DFT results

| formula | symmetry | method | relative resistivity variation (assumed scattering rate 1/τ → 0.1/τ) [%] |
|---|---|---|---|
| Mn₂Gd₂C₃ | C2/m | r²SCAN+DMFT at 600 K with a fixed double counting | 78 |